First-principles data

When Ti8Sn2Sb (titanium tin antimonide) in C2/m is calculated with r2SCAN, the field gradient Vzz (Sn) is 4.72 ×10²¹ V/m², the field gradient's asymmetry (Sn) is 0.14, the field gradient Vzz (Sb) is 6.71 ×10²¹ V/m², the field gradient's asymmetry (Sb) is 0.76, the quadrupole coupling size (Sb) is 88.1 MHz and the highest NQR line (Sb) is 24.3 MHz.